First-principles data

Q: What does r²SCAN give for Ni20Zn2GaB6 (Fm-3m)?
A: The net spin moment is 0.00 Bohr magnetons per atom.

Q: What does r²SCAN give for orthorhombic dicalcium silicide (Pnma)?
A: The average Bader volume of Ca is 16.3 Å^3 and the average Bader volume of Si is 50.1 Å^3.

Task: estimate the r²SCAN result for orthorhombic ZrGd2O5 (Cmcm).
Answer: net spin moment 0.00 Bohr magnetons per atom

Task: estimate the r²SCAN+U result for cubic CdCu3K4F12 (Im-3m).
Answer: first-neighbor distance r(Cu–F) 1.92 Å, first-neighbor distance r(Cd–F) 2.19 Å and first-neighbor distance r(K–F) 2.91 Å